{"compound": "Pt5TlAs", "space_group": "P4/mmm", "system": "conduction electrons", "method": "r2SCAN with spin–orbit coupling", "remark": "The undoped crystal's own electrons and holes change the coefficient by 10 μV/K or more up to 10²¹ per cm³ at 300 K, up to 10²¹ at 600 K and up to 10²¹ at 900 K, and the second set's often at heavier doping and lower temperature too. Those values hang on the overlap, and on giving electrons and holes the same relaxation time. r2SCAN can close a real gap. HSE06 gives these bands no gap", "maximum power factor per unit relaxation time (PF/τ) at room temperature [×10¹⁰ W/(m K² s)]": 0.68, "maximum power factor per unit relaxation time (PF/τ) at 600 K [×10¹⁰ W/(m K² s)]": 3.9, "maximum power factor per unit relaxation time (PF/τ) at 900 K [×10¹⁰ W/(m K² s)]": 7.9}
{"compound": "monolayer lead iodide stacked on monolayer SiH", "method": "r2SCAN+rVV10", "adhesion energy [meV/Å^2]": 6.61, "interface spacing [Å]": 2.899, "interfacial dipole shift [eV]": -0.012}